We ran DFT (r2SCAN) on SnIn<sub>3</sub> (space group P4/mmm) and found that its unit-cell volume is 106.2 Å³ and its number of formula units Z is 1.
We ran r2SCAN+rVV10 on MnNiS<sub>2</sub> (space group P6<sub>3</sub>/mmc) and found that its unit-cell volume is 244.6 Å³ and its number of atoms in the cell is 16.
When NiPtSi<sub>2</sub> (space group P4mm) is calculated with DFT (PBE), the unit-cell volume is 53.42 Å³, the number of atoms in the cell is 4 and the volume per atom is 13.36 Å³.
We ran DFT (PBE) on AlNiCoTa (space group P4mm) and found that its unit-cell volume is 52.18 Å³ and its number of atoms in the cell is 4.
We ran DFT (PBEsol) on SnCd<sub>4</sub>SSe<sub>4</sub> (space group R3m) and found that its unit-cell volume (hexagonal axes) is 674.5 Å³ and its number of formula units Z is 3.
We ran r2SCAN+rVV10 on LaHfO2(AsO4) (space group P-1) and found that its unit-cell volume is 239.9 Å³ and its number of atoms in the cell is 18.
We ran hybrid DFT (HSE06) on Pt<sub>3</sub>OsY<sub>2</sub>Si<sub>4</sub> (space group P-4m2) and found that its unit-cell volume (10 atoms) is 167.7 Å³ and its volume per atom is 16.77 Å³.
We ran r2SCAN+U on Cu2MnAsO6 (space group P1) and found that its unit-cell volume (Z = 1) is 101.0 Å³ and its volume per atom is 10.10 Å³.
When InSc<sub>2</sub>YP (space group P4/mmm) is calculated with SevenNet-0 (machine-learned potential), the unit-cell volume (Z = 1) is 128.1 Å³.
We ran GFN1-xTB (tight binding) on MoTi<sub>4</sub>N<sub>5</sub> (space group R-3m) and found that its unit-cell volume (hexagonal axes, Z = 3) is 286.9 Å³.
We ran DFT (r2SCAN) on Mg<sub>3</sub>BN<sub>3</sub> (space group P4/mmm) and found that its unit-cell volume (Z = 1) is 74.62 Å³.
When GaGeTe (space group R-3m) is calculated with MACE-MPA-0+D3(BJ) (machine-learned potential), the unit-cell volume (hexagonal axes, 18 atoms) is 492.9 Å³ and the volume per atom is 27.39 Å³.
When ZrHfSr<sub>2</sub>O<sub>6</sub> (space group I4/m) is calculated with MACE-MPA-0+D3(BJ) (machine-learned potential), the unit-cell volume is 278.6 Å³, the number of formula units Z is 2 and the volume per atom is 13.93 Å³.
We ran DFT (r2SCAN) on FeCr<sub>3</sub>Mo<sub>2</sub> (space group R-3m) and found that its unit-cell volume (hexagonal axes) is 231.5 Å³ and its number of atoms in the cell is 18.
We ran DFT (r2SCAN) on Al<sub>4</sub>Na<sub>3</sub>KGe<sub>4</sub>O<sub>16</sub> (space group P2<sub>1</sub>) and found that its unit-cell volume is 767.2 Å³ and its number of formula units Z is 2.
We ran DFT (r2SCAN) on SnZn<sub>2</sub>Sr<sub>2</sub> (space group C2/m) and found that its unit-cell volume (20 atoms) is 568.2 Å³.